Simulation summary

Q: What does HSE06 hybrid DFT give for the S 2p3/2 core level of InS in I4/mmm?
A: The VBM-referenced binding energy (BE) is 160.74 eV.

Task: estimate the HSE06 hybrid DFT result for the O 1s core level of α-Al2O3 in R-3c.
Answer: VBM-referenced binding energy (BE) 527.19 eV

Q: What does r2SCAN meta-GGA give for the O 1s core level of hexagonal Gd2O3 in P-3m1 (reference: IrO2, in space group 136)?
A: The VBM-referenced binding energy (BE) is 527.54 eV, the BE shift is -2.46 eV, the initial-state core-level shift is -3.80 eV and the final-state contribution to the CLS is 1.34 eV.

Q: What does HSE06 hybrid DFT give for Se 3d5/2 in Bi2O2Se in I4/mmm, No. 139?
A: The VBM-referenced binding energy (BE) is 51.43 eV.